DFT results

Within r2SCAN, Nb2CN (space group R-3m, rhombohedral) is found to have a unit cell volume (hexagonal axes) of 266.2 Å³, a number of formula units Z of 6 and a volume per atom of 11.09 Å³.

Ti2LaBaC5 (space group P4/mmm, tetragonal) was studied in SevenNet-l3i5 (machine-learned potential), where its unit cell volume (Z = 1) equals 144.0 Å³.

RbNaPu2I8 (space group P2/m) was studied in r²SCAN+U, where its unit cell volume equals 565.9 Å³ and its number of atoms in the cell equals 12.

Within r2SCAN, TiMoWSnS8 (space group P-1) is found to have a unit cell volume of 248.3 Å³, a number of atoms in the cell of 12 and a volume per atom of 20.69 Å³.

Mo3SSe5 (space group P3m1, trigonal) was studied in rVV10, where its unit cell volume equals 186.4 Å³, its number of atoms in the cell equals 9 and its volume per atom equals 20.71 Å³.

Within r2SCAN, BeB2C2 (space group Cc, monoclinic) is found to have a unit cell volume of 157.4 Å³, a number of formula units Z of 4 and a volume per atom of 7.870 Å³.

Mo3Ta5 (space group Im-3m, cubic) was studied in PBEsol, where its unit cell volume equals 266.3 Å³, its number of atoms in the cell equals 16 and its volume per atom equals 16.64 Å³.

Within r2SCAN, Mg2Pd3Ag2 (space group R-3m) is found to have a unit cell volume (hexagonal axes, Z = 3) of 357.2 Å³.

B3 beryllium sulfide was studied in PET-OMat-S (machine-learned potential), where its unit cell volume equals 116.0 Å³ and its number of formula units Z equals 4.

Hg2SeTe (space group P3m1, trigonal) was studied in Stillinger-Weber (force field), where its unit cell volume equals 123.4 Å³ and its number of formula units Z equals 1.

Within r2SCAN, Sn2ZrS6 (space group P-31m, trigonal) is found to have a unit cell volume (9 atoms) of 222.8 Å³.

Within r2SCAN, TaZr4C5 (space group I4/m, tetragonal) is found to have a unit cell volume (Z = 2) of 252.1 Å³.

Pd7MgSi2 (space group I4/mmm, tetragonal) was studied in r2SCAN, where its unit cell volume (Z = 2) equals 305.0 Å³.

Within r2SCAN, Ni2ErB (space group P6222, hexagonal) is found to have a unit cell volume of 156.4 Å³ and a number of atoms in the cell of 12.

NiBe2BaB2O6F2 (space group P-3, trigonal) was studied in HSE06, where its unit cell volume equals 140.4 Å³ and its number of formula units Z equals 1.

Within PBE, Hf2PbSrO6 (space group Pmm2, orthorhombic) is found to have a unit cell volume (Z = 1) of 143.8 Å³.

Within LDA, Ca4PAsI2 (space group P2/m) is found to have a unit cell volume of 223.4 Å³ and a number of atoms in the cell of 8.

Cd3Se2Te (space group P63mc, hexagonal) was studied in PET-OMat-S (machine-learned potential), where its unit cell volume (12 atoms) equals 383.9 Å³.

Within SCAN, CsCl-type silver fluoride is found to have a unit cell volume (2 atoms) of 26.11 Å³.

Within optB88-vdW, rock-salt cesium hydride is found to have a unit cell volume of 255.4 Å³ and a number of formula units Z of 4.

ZnNi2La (space group P63/mmc, hexagonal) was studied in PBE, where its unit cell volume equals 399.5 Å³ and its number of formula units Z equals 6.

Within PBEsol, CuSc3O6 (space group P-1, triclinic) is found to have a unit cell volume of 107.0 Å³ and a number of formula units Z of 1.

ReMoTaHf3Ba6O18 (space group Pm, monoclinic) was studied in r2SCAN, where its unit cell volume equals 422.7 Å³, its number of formula units Z equals 1 and its volume per atom equals 14.09 Å³.

Within r2SCAN, IrRu2Sc3 (space group P4/mmm, tetragonal) is found to have a unit cell volume of 98.04 Å³ and a number of atoms in the cell of 6.

Within LDA, Ga2Ti6O (space group P-3m1, trigonal) is found to have a unit cell volume (Z = 1) of 125.0 Å³.

KVO2(IO3)2 (space group P21/c) was studied in r2SCAN, where its unit cell volume equals 755.0 Å³ and its number of atoms in the cell equals 48.

Within rev-vdW-DF2, Ga3AlIn2Se6 (space group Cm, monoclinic) is found to have a unit cell volume of 637.6 Å³, a number of formula units Z of 2 and a volume per atom of 26.57 Å³.

LiCo2VO6 (space group Cmc21) was studied in r²SCAN+U, where its unit cell volume equals 409.2 Å³ and its number of atoms in the cell equals 40.

Al2VTi3C2 (space group P3m1, trigonal) was studied in MACE-MPA-0 (machine-learned potential), where its unit cell volume (8 atoms) equals 106.7 Å³ and its volume per atom equals 13.34 Å³.

Within r²SCAN+D3(BJ)-ATM, Zn2KBS3Cl2 (space group R32, rhombohedral) is found to have a unit cell volume (hexagonal axes) of 622.1 Å³ and a number of formula units Z of 3.

In3PAs2 (space group Imm2) was studied in PBEsol+D3(BJ), where its unit cell volume (Z = 2) equals 323.2 Å³ and its volume per atom equals 26.93 Å³.

Within r²SCAN+rVV10, La2SiO4I2 (space group P-1, triclinic) is found to have a unit cell volume of 802.1 Å³, a number of atoms in the cell of 36 and a volume per atom of 22.28 Å³.